compound  space group  system  theory  result
tetragonal MoWIr4Cd2  P4/mmm  -  PBEsol  density of states within about 0.2 eV of the Fermi level 0.533 states/eV per atom
MgInBi  Pnma  (010) surface, 10.0 Å film  WC  density of states within about 0.2 eV of the Fermi level 0.365 states/eV per atom
tetragonal MnSi2  P4/mmm  -  PBEsol  density of states within about 0.2 eV of the Fermi level 0.775 states/eV per atom; mean Fermi velocity 2.477 10⁵ m/s; spin polarisation near the Fermi level -33.10 %; largest spin moment on one atom 0.334 μB
tetragonal Ti5PtZn2(100) slab  I4/mmm  3.8 Å thick  PBEsol  density of states within about 0.2 eV of the Fermi level 1.844 states/eV per atom
rhombohedral SrAu3  R-3m  -  LDA  density of states within about 0.2 eV of the Fermi level 0.317 states/eV per atom; mean Fermi velocity 7.727 10⁵ m/s
orthorhombic Hf4C3N  Cmmm  -  r2SCAN+SOC  density of states within about 0.2 eV of the Fermi level 0.150 states/eV per atom
tetragonal MoPt2Ni  P4/mmm  -  OFR2  density of states within about 0.2 eV of the Fermi level 1.051 states/eV per atom; mean Fermi velocity 3.998 10⁵ m/s
orthorhombic Zr3GaC  Cmcm  -  PBEsol  density of states within about 0.2 eV of the Fermi level 0.729 states/eV per atom
tetragonal WMn2Ge  P4/mmm  +1.5% (001) biaxial strain  WC  density of states within about 0.2 eV of the Fermi level 0.459 states/eV per atom; mean Fermi velocity 3.268 10⁵ m/s
trigonal Li2RuBr6  P-31m  nanosheet, 1L nanosheet  rVV10  density of states within about 0.2 eV of the Fermi level 0.708 states/eV per atom; spin polarisation near the Fermi level -100 %; largest spin moment on one atom 1.372 μB
cubic Fe3CoN4  P-43m  +1.5% (001) biaxial strain  r²SCAN  density of states within about 0.2 eV of the Fermi level 0.447 states/eV per atom; energy relative to the unstrained cell 3.972 meV/atom; mean in-plane stress, positive in tension 4.578 GPa
rhombohedral AsGa3N4  R3m  -  r2SCAN+D3(BJ)-ATM  density of states within about 0.2 eV of the Fermi level 0.469 states/eV per atom